DFT results

According to r²SCAN, SrSnSe3 [P63mc] has a cell volume of 297.9 Å³ and a number of formula units Z of 2.